MS2 run on GaAlB2P4 (space group Amm2) finished: atomic volume = 15.8 Å³/atom
r2SCAN run on Na3Th(PO4)(P2O7) (space group P-1) finished: K/μ = 2.56, speed of sound (longitudinal) = 5.00 km s⁻¹, S-wave velocity V_S = 2.53 km s⁻¹, mean sound speed = 2.84 km s⁻¹, Debye temperature = 363 K, minimum lattice thermal conductivity κ_min = 1.0 W/m-K
PBEsol run on rocksalt zirconium nitride, +2.25% shear, axes [001] and [110] (remark: without LO-TO splitting) finished: highest phonon wavenumber at q = 0 (without LO–TO splitting) = 502 cm^-1
r2SCAN run on ordered Hf0.5Ti0.5Ru (space group P4/mmm) finished: shear modulus μ = 109 GPa, elastic modulus = 280 GPa